formula, symmetry, functional, result
MgGa3N3, P3m1, HSE, cell volume (7 atoms) 81.13 Å³; volume per atom 11.59 Å³
Hf₃C, No. 71, HISS, volume of the conventional unit cell (Z = 2) 146.5 Å³
AgScO2, C2/m, MACE-MPA-0+D3(BJ) (machine-learned potential), cell volume 111.4 Å³; number of formula units Z 2; volume per atom 13.93 Å³
Li₄FeH₆, No. 229, r²SCAN, volume of the unit cell (22 atoms) 188.3 Å³
Sc₂PtAg, No. 123, GGA-PBEsol, volume of the conventional unit cell (Z = 1) 73.04 Å³
VMo2, I4/mmm, PET-OMat-S (machine-learned potential), unit cell volume 89.59 Å³; number of atoms in the cell 6; volume per atom 14.93 Å³
WMoF6, P4/mmm, HSE, volume of the unit cell 136.7 Å³; number of formula units Z 1; volume per atom 17.09 Å³
Cs₂KInI₆, No. 225, MACE-MPA-0 (machine-learned potential), unit cell volume 2027 Å³; number of atoms in the cell 40
Sr3YMg4, P4/mmm, r²SCAN, unit-cell volume 274.6 Å³; number of atoms in the cell 8; volume per atom 34.32 Å³
BaMoW2Se3, P21/m, PET-MAD-S 1.6 (machine-learned potential), conventional cell volume 319.2 Å³; number of atoms in the cell 14
FeSi-type RuSi, -, GGA-PBE, conventional cell volume (8 atoms) 106.2 Å³
Cs₂KAl₃Bi₃H₃, No. 146, SevenNet-l3i5 (machine-learned potential), unit cell volume (hexagonal axes) 1082 Å³; number of formula units Z 3
Al₂AsSb, No. 160, GGA-PBE, unit cell volume (hexagonal axes) 321.2 Å³; number of formula units Z 3; volume per atom 26.77 Å³
TiMo₅IrAg, No. 25, PET-MAD-S 1.6 (machine-learned potential), unit cell volume (Z = 1) 124.6 Å³; volume per atom 15.57 Å³
CaGeN₂, No. 33, r²SCAN, volume of the unit cell (16 atoms) 216.8 Å³
LaCuOTe, P4/nmm, LDA+U, cell volume (Z = 2) 153.3 Å³
AlInGaAs3, Cc, GGA-PBEsol, unit-cell volume 585.5 Å³; number of atoms in the cell 24
MoPt₂, No. 71, EAM (force field), volume of the conventional unit cell 92.40 Å³; number of atoms in the cell 6
InGaAl2Se6, P-3m1, SCAN, cell volume 241.6 Å³; number of atoms in the cell 10; volume per atom 24.16 Å³
TiV3N2, Imma, GGA-PBEsol, volume of the conventional unit cell 258.9 Å³; number of atoms in the cell 24
Fe₇Cu, No. 225, HSE, cell volume (Z = 4) 407.8 Å³; volume per atom 12.74 Å³
CoCu₃Sn₆, No. 156, GGA-PBEsol, conventional cell volume (10 atoms) 196.2 Å³; volume per atom 19.62 Å³
Ni₂CrTiO₆, No. 146, r²SCAN, "unit cell volume (hexagonal axes, 30 atoms) 290.4 Å³; volume per atom 9.680 Å³"
AgBr₃, No. 166, vdW-DF3-opt2, "cell volume V (hexagonal axes, 12 atoms) 364.1 Å³"
TlMnGaF₆, No. 149, r²SCAN+U, volume of the conventional unit cell 151.3 Å³; number of formula units Z 1
MgCu₄In, No. 216, r²SCAN+SOC, unit cell volume 340.5 Å³; number of atoms in the cell 24; volume per atom 14.19 Å³
α-Rh₂As, -, r²SCAN, unit cell volume 184.3 Å³; number of atoms in the cell 12
Hf₅Nb₃, No. 6, DFT-LDA, unit-cell volume 155.7 Å³; number of formula units Z 1
CuAg₅Sn₂Sb₂, No. 6, GGA-PBEsol, unit-cell volume 201.3 Å³; number of formula units Z 1
RbMg₄P₂As, No. 123, PET-OMat-S (machine-learned potential), unit cell volume (Z = 1) 203.6 Å³
ScSbSeTe2, C2/m, PBE+D3(BJ), cell volume (Z = 4) 567.4 Å³
Ti₂AlN MAX phase, -, MACE-MPA-0 (machine-learned potential), unit cell volume (8 atoms) 105.5 Å³; volume per atom 13.19 Å³